{"formula": "Au5 Sr1", "sg": "R32", "xc": "DFT-r2SCAN", "mean Bader basin volume (Sr) [Å³]": 17.6, "mean Bader basin volume (Au) [Å³]": 23.0}
{"formula": "PtS2", "sg": "R-3m", "case": "electrons", "xc": "HSE06 + spin-orbit coupling", "highest power factor over relaxation time (300 K) [×10¹⁰ W/(m K² s)]": 38, "highest power factor over relaxation time (600 K) [×10¹⁰ W/(m K² s)]": 100, "highest power factor over relaxation time (900 K) [×10¹⁰ W/(m K² s)]": 140}
{"formula": "Cu1 In1 Ni2", "sg": "Fm-3m", "xc": "DFT-HSE06", "remark": "doubtful: it includes the strain energy of another functional's geometry", "energy relative to the I4/mmm structure [meV/atom]": 24.76}
{"formula": "CaAu6Sn2", "sg": "P4/mmm", "xc": "DFT-r2SCAN", "mean Bader charge (Ca) [e]": 1.50, "mean Bader charge (Au) [e]": -0.35, "mean Bader charge (Sn) [e]": 0.29}
{"formula": "Al4 Hf2 Y1", "sg": "I4/mmm", "case": "+1.6% biaxial strain in the (001) plane, other dimensions held", "xc": "DFT-r2SCAN", "remark": "doubtful: the average over energy may be far from the value at the Fermi level itself, and can even change the other way", "density of states within about 0.2 eV of the Fermi level [states/eV per atom]": 0.706}
{"formula": "Ge4 Ni2 V1 Zr1", "sg": "P4mm", "xc": "MACE-MPA-0 (machine-learned potential)", "formation energy [eV/atom]": -0.36}
{"formula": "C1 Cu1 Fe1 Sc2", "sg": "P4/mmm", "xc": "DFT-r2SCAN", "net magnetic moment [μB/atom]": 0.00}
{"formula": "K1 Mg1 Sb1", "sg": "P4/nmm", "xc": "r²SCAN+rVV10", "rms displacement along one axis at 298 K (K) [Å]": 0.145, "rms displacement along one axis at 298 K (Mg) [Å]": 0.115, "rms displacement along one axis at 298 K (Sb) [Å]": 0.107}